Crystal & Symmetry & Method & Result \\
\hline
CaCu₂Ge & P6₃/mmc & r2SCAN meta-GGA & unit cell volume 147.1 Å³; number of atoms in the cell 8 \\
TiNb₄C₄ & C2/m & r2SCAN meta-GGA & unit cell volume 217.3 Å³; number of atoms in the cell 18; volume per atom 12.07 Å³ \\
KSr2InBr6 & R3 & HSE06 hybrid DFT & unit cell volume (hexagonal axes, 30 atoms) 1188 Å³; volume per atom 39.61 Å³ \\
LiMgPtSn & F4̄3m & DFT (PBEsol) & unit cell volume 263.9 Å³; number of formula units Z 4 \\
LaAgGa₂In & F222 & MACE-MPA-0 (machine-learned potential) & unit cell volume 448.0 Å³; number of atoms in the cell 20; volume per atom 22.40 Å³ \\
AgZn₂Al₂ & R3̄m & r2SCAN meta-GGA & unit cell volume (hexagonal axes) 233.6 Å³; number of formula units Z 3; volume per atom 15.57 Å³ \\
FrTi₃F₉ & C2/m & r2SCAN+U & unit cell volume (26 atoms) 410.3 Å³; volume per atom 15.78 Å³ \\
Ga₃Al₂N₅ & I4̄m2 & DFT (PBEsol) & unit cell volume 220.1 Å³; number of formula units Z 2; volume per atom 11.00 Å³ \\
LaPt₂PdSi₂ & P3̄m1 & PET-OMAD-S (machine-learned potential) & unit cell volume (6 atoms) 106.1 Å³ \\
Cd₄HgZnTe₆ & P3m1 & HSE06 hybrid DFT & unit cell volume 411.5 Å³; number of atoms in the cell 12; volume per atom 34.29 Å³ \\
CsGeN & P4/nmm & WC & unit cell volume 185.6 Å³; number of formula units Z 2 \\
Ge2AsP & Amm2 & DFT (PBEsol) & unit cell volume 450.2 Å³; number of formula units Z 6 \\
Ca₄PCl₅ & C2/m & PET-OMat-S (machine-learned potential) & unit cell volume 566.1 Å³; number of atoms in the cell 20 \\
Co₂Si & Fm3̄m & DFT-LDA & unit cell volume (12 atoms) 138.0 Å³; volume per atom 11.50 Å³ \\
Ca₂FeF₆ & Cmce & PBE+U & unit cell volume (Z = 4) 485.3 Å³ \\
ZrAu2 & I4/mmm & r2SCAN+D3 & unit cell volume 110.8 Å³; number of formula units Z 2; volume per atom 18.46 Å³ \\